| crystal | symmetry | method | result |
|---|---|---|---|
| monoclinic Ag₄BaSe₆Sr₃ | #8 | DFT (PBEsol) | volume of the conventional unit cell 710.1 Å³; number of atoms in the cell 28; volume per atom 25.36 Å³ |
| Ga2AlAs2Sb | Imm2 | PET-OMAD-S (machine-learned potential) | volume of the conventional unit cell 296.5 Å³; number of formula units Z 2; volume per atom 24.71 Å³ |